Calculated properties

We ran r2SCAN + spin-orbit coupling on Pb2Mn2O5 (Pnma) and found that its anisotropy energy E_ani is 0.099 meV per magnetic atom.
We ran r2SCAN + spin-orbit coupling on MnPt2Te6 (C2/m) and found that its anisotropy energy E_ani is 1.4 meV per magnetic atom and its spin magnetization is 0.16 T.
When MgTi2S4 (C2/m) is calculated with r2SCAN + spin-orbit coupling, the anisotropy energy E_ani is 0.012 meV per magnetic atom and the spin magnetization is 0.18 T.
We ran r2SCAN + spin-orbit coupling on VNi14In (P4/mmm) and found that its anisotropy energy E_ani is 0.029 meV per magnetic atom and its spin magnetization is 0.43 T.
When FeNbTe2 (Pmna) is calculated with r2SCAN + spin-orbit coupling, the anisotropy energy E_ani is 0.14 meV per magnetic atom, the magnetic hardness parameter is 2.14, the upper limit of the energy product is 13 kJ/m³ and the spin magnetization is 0.26 T.